compound & symmetry & case & method & result \\
\hline
KHo2CuSe4 & Cmcm, No. 63 & at a temperature of 300 K & r²SCAN+rVV10 & lattice thermal conductivity κ$_{L}$ in the a direction 3.3 W m-1 K-1; b-axis lattice thermal conductivity 1.7 W m-1 K-1; κ$_{L}$ along c 1.7 W m-1 K-1 \\
vanadium dioxyfluoride & Cc & at 600 kelvin & DFT-r2SCAN & lattice thermal conductivity κ$_{L}$ in the a direction 2.5 W m-1 K-1; b-axis lattice thermal conductivity 2.5 W m-1 K-1; κ$_{L}$ along c 4.2 W m-1 K-1 \\
hexagonal perovskite rubidium nickel chloride & - & at 300 kelvin & r²SCAN+U & phonon thermal conductivity 1.3 W m-1 K-1; κ$_{lat}$ without phonon-isotope scattering 1.4 W m-1 K-1; κ$_{L}$ at 100 nm grain size 1.3 W m-1 K-1; phonon thermal diffusivity 0.86 mm²/s; volumetric specific heat at constant volume 1.57 MJ/(m³ K); mode-heat-capacity-weighted average anharmonic linewidth as a percentage of frequency 7.9 \\
ThB4O8 & C2/c & at 600 K & DFT-r2SCAN & phonon thermal conductivity 6.0 W m-1 K-1; κ$_{lat}$ without phonon-isotope scattering 6.1 W m-1 K-1; κ$_{L}$ at 100 nm grain size 4.8 W m-1 K-1; phonon thermal diffusivity 1.6 mm²/s; volumetric specific heat at constant volume 3.86 MJ/(m³ K); mode-heat-capacity-weighted average anharmonic linewidth as a percentage of frequency 1.7 \\
BiAl2SbO8 & Cmmm & at 600 K & DFT-r2SCAN & phonon thermal conductivity 11 W m-1 K-1; κ$_{lat}$ without phonon-isotope scattering 11 W m-1 K-1; κ$_{L}$ at 100 nm grain size 7.3 W m-1 K-1; phonon thermal diffusivity 3.0 mm²/s; volumetric specific heat at constant volume 3.52 MJ/(m³ K); mode-heat-capacity-weighted average anharmonic linewidth as a percentage of frequency 2.6 \\
GeMnO$_{4}$ & Cmmm & at 600 kelvin & r²SCAN+U & lattice thermal conductivity κ$_{L}$ in the a direction 17 W m-1 K-1; b-axis lattice thermal conductivity 15 W m-1 K-1; κ$_{L}$ along c 29 W m-1 K-1 \\
rankinite (tricalcium disilicate) & - & at 300 kelvin & DFT-r2SCAN & lattice thermal conductivity κ$_{L}$ in the a direction 1.8 W m-1 K-1; b-axis lattice thermal conductivity 1.7 W m-1 K-1; κ$_{L}$ along c 1.7 W m-1 K-1 \\
Gd$_{3}$O$_{24}$Y$_{13}$ & C2 & at 600 kelvin & DFT-r2SCAN & lattice thermal conductivity κ$_{L}$ in the a direction 5.0 W m-1 K-1; b-axis lattice thermal conductivity 4.9 W m-1 K-1; κ$_{L}$ along c 5.0 W m-1 K-1 \\
BaEr$_{2}$Se$_{4}$ & Pnma & at 300 kelvin & r²SCAN+rVV10 & phonon thermal conductivity 2.5 W m-1 K-1; κ$_{lat}$ without phonon-isotope scattering 2.6 W m-1 K-1; κ$_{L}$ at 100 nm grain size 1.8 W m-1 K-1; phonon thermal diffusivity 1.8 mm²/s; volumetric specific heat at constant volume 1.43 MJ/(m³ K); mode-heat-capacity-weighted average anharmonic linewidth as a percentage of frequency 1.1 \\
InB4O7 & Pmn21 & at 600 K & DFT-r2SCAN & lattice thermal conductivity κ$_{L}$ in the a direction 2.9 W m-1 K-1; b-axis lattice thermal conductivity 4.9 W m-1 K-1; κ$_{L}$ along c 4.6 W m-1 K-1 \\
CdMg$_{2}$O$_{3}$ & Cc & at 300 kelvin & DFT-r2SCAN & phonon thermal conductivity 16 W m-1 K-1; κ$_{lat}$ without phonon-isotope scattering 17 W m-1 K-1; κ$_{L}$ at 100 nm grain size 7.9 W m-1 K-1; phonon thermal diffusivity 6.7 mm²/s; volumetric specific heat at constant volume 2.42 MJ/(m³ K); mode-heat-capacity-weighted average anharmonic linewidth as a percentage of frequency 0.78 \\
plutonium pentafluoride & I4/m & at 300 kelvin & r²SCAN+rVV10 & phonon thermal conductivity 1.8 W m-1 K-1; κ$_{lat}$ without phonon-isotope scattering 1.8 W m-1 K-1; κ$_{L}$ at 100 nm grain size 1.6 W m-1 K-1; phonon thermal diffusivity 0.74 mm²/s; volumetric specific heat at constant volume 2.41 MJ/(m³ K); mode-heat-capacity-weighted average anharmonic linewidth as a percentage of frequency 7.2 \\
KLiO$_{5}$Si$_{2}$ & P2$_{1}$ & at 600 kelvin & DFT-r2SCAN & lattice thermal conductivity κ$_{L}$ in the a direction 0.99 W m-1 K-1; b-axis lattice thermal conductivity 2.2 W m-1 K-1; κ$_{L}$ along c 2.0 W m-1 K-1 \\
CoO$_{6}$ScSr$_{3}$ & R-3c & at 300 kelvin & r²SCAN+U & phonon thermal conductivity 9.1 W m-1 K-1; κ$_{lat}$ without phonon-isotope scattering 9.1 W m-1 K-1; κ$_{L}$ at 100 nm grain size 6.5 W m-1 K-1; phonon thermal diffusivity 3.6 mm²/s; volumetric specific heat at constant volume 2.55 MJ/(m³ K); mode-heat-capacity-weighted average anharmonic linewidth as a percentage of frequency 1.3 \\
BaS$_{3}$Sr$_{2}$ & P-3m1 & at 600 kelvin & r²SCAN+rVV10 & phonon thermal conductivity 2.8 W m-1 K-1; κ$_{lat}$ without phonon-isotope scattering 2.8 W m-1 K-1; κ$_{L}$ at 100 nm grain size 2.0 W m-1 K-1; phonon thermal diffusivity 2.0 mm²/s; volumetric specific heat at constant volume 1.41 MJ/(m³ K); mode-heat-capacity-weighted average anharmonic linewidth as a percentage of frequency 3.3 \\
CrO$_{7}$RbV$_{2}$ & P2/c & at 600 kelvin & r²SCAN+U & phonon thermal conductivity 2.2 W m-1 K-1; κ$_{lat}$ without phonon-isotope scattering 2.2 W m-1 K-1; κ$_{L}$ at 100 nm grain size 1.9 W m-1 K-1; phonon thermal diffusivity 0.72 mm²/s; volumetric specific heat at constant volume 3.00 MJ/(m³ K); mode-heat-capacity-weighted average anharmonic linewidth as a percentage of frequency 3.5 \\